DFT results

Within PBE+D3, zinc germanium diarsenide (Pna2_1, orthorhombic) is found to have a unit cell volume of 375.3 Å³ and a number of atoms in the cell of 16. Sr2RuSnO6 (I4/m, tetragonal) was studied in MACE-MPA-0 (machine-learned potential), where its cell volume V (Z = 2) equals 264.8 Å³. CSi3 (P-4m2) was studied in SCAN, where its unit-cell volume (Z = 1) equals 58.81 Å³. Within r²SCAN, AuGe2 (Pnnm, orthorhombic) is found to have a unit-cell volume of 119.2 Å³ and a number of atoms in the cell of 6. Within r²SCAN, TiPdSi2 (Pmc2_1, orthorhombic) is found to have a conventional cell volume (8 atoms) of 118.1 Å³. Ti4C2SnPb (P2/m) was studied in LDA, where its volume of the unit cell equals 117.9 Å³ and its number of formula units Z equals 1. Within r²SCAN, Ti5Co (Cmcm, orthorhombic) is found to have a conventional cell volume of 381.6 Å³, a number of formula units Z of 4 and a volume per atom of 15.90 Å³. Within r²SCAN, Y6Ir5Au (Immm, orthorhombic) is found to have a conventional cell volume of 489.6 Å³, a number of atoms in the cell of 24 and a volume per atom of 20.40 Å³. CsAgAsCl6 (C2, monoclinic) was studied in HSE, where its unit cell volume equals 625.3 Å³ and its number of atoms in the cell equals 18. CuPt-ordered In2PAs was studied in PET-OMAD-S (machine-learned potential), where its cell volume V (hexagonal axes) equals 321.5 Å³ and its number of formula units Z equals 3. copper(II) cyanamide (R-3m, rhombohedral) was studied in GGA-PBEsol, where its volume of the unit cell (hexagonal axes) equals 118.7 Å³ and its number of formula units Z equals 3. tungstia (Im-3, cubic) was studied in r²SCAN, where its unit-cell volume (32 atoms) equals 417.9 Å³ and its volume per atom equals 13.06 Å³. Hf2Rh (I4/mcm) was studied in BLYP, where its unit cell volume equals 243.8 Å³, its number of formula units Z equals 4 and its volume per atom equals 20.32 Å³. C6Br3F3 (C2/c, monoclinic) was studied in rev-vdW-DF2, where its cell volume (Z = 4) equals 821.2 Å³. Rh4Co5Ni (P-6m2, hexagonal) was studied in GGA-PBEsol, where its cell volume V (Z = 1) equals 118.6 Å³ and its volume per atom equals 11.86 Å³. ScGaO3 (R32, rhombohedral) was studied in revPBE, where its cell volume V (hexagonal axes) equals 338.1 Å³ and its number of formula units Z equals 6. ZrRhPdAg (Pmmm, orthorhombic) was studied in HSE, where its volume of the conventional unit cell (4 atoms) equals 64.77 Å³. Within r²SCAN, Pd2AgZn (P4/mmm, tetragonal) is found to have a cell volume (Z = 1) of 59.96 Å³ and a volume per atom of 14.99 Å³. Within GGA-PBEsol, Rb2AgAlCl6 (Fm-3m, cubic) is found to have a unit cell volume of 996.7 Å³, a number of formula units Z of 4 and a volume per atom of 24.92 Å³. SrCaMgPSb (Cmc2_1, orthorhombic) was studied in HSE, where its conventional cell volume (20 atoms) equals 572.5 Å³. potassium nonachlorodimolybdate(III) (R3, rhombohedral) was studied in r2SCAN+U+rVV10, where its volume of the conventional unit cell (hexagonal axes) equals 1106 Å³ and its number of atoms in the cell equals 42. Within GGA-PBEsol, HfSi2GeO8 (Cmm2, orthorhombic) is found to have a volume of the unit cell of 224.9 Å³ and a number of atoms in the cell of 24. Ta3NbS4Se4 (P3m1, trigonal) was studied in PBE+D3(BJ), where its volume of the conventional unit cell equals 241.3 Å³ and its number of formula units Z equals 1. Within GGA-PBE, strontianite (strontium carbonate) is found to have a conventional cell volume of 268.7 Å³ and a number of formula units Z of 4.